Calculated properties

Ta2ZrN4 [Cmcm, no. 63]; r²SCAN; wavelength at the reflectance minimum 460 nm; R_min at the reflectivity dip 21 %
Y10Si3Sb3 [P-62m]; r²SCAN; wavelength at the reflectance minimum 530 nm; R_min at the reflectivity dip 38 %
CoHoGe2 [Cmcm, no. 63]; r²SCAN; wavelength at the reflectance minimum 530 nm; R_min at the reflectivity dip 38 %
Au5SrSi2 [Immm, no. 71]; r²SCAN; wavelength at the reflectance minimum 430 nm; R_min at the reflectivity dip 43 %
LiY2Os [Fm-3m]; r²SCAN; wavelength at the reflectance minimum 390 nm; R_min at the reflectivity dip 29 %
Ru2ZnSi [Cmcm]; r²SCAN; wavelength at the reflectance minimum 620 nm; R_min at the reflectivity dip 32 %
Zr4HfSc [Immm, no. 71]; r²SCAN; wavelength at the reflectance minimum 600 nm; R_min at the reflectivity dip 53 %
Hf4RhAu [P4/mmm]; r²SCAN; wavelength at the reflectance minimum 440 nm; R_min at the reflectivity dip 49 %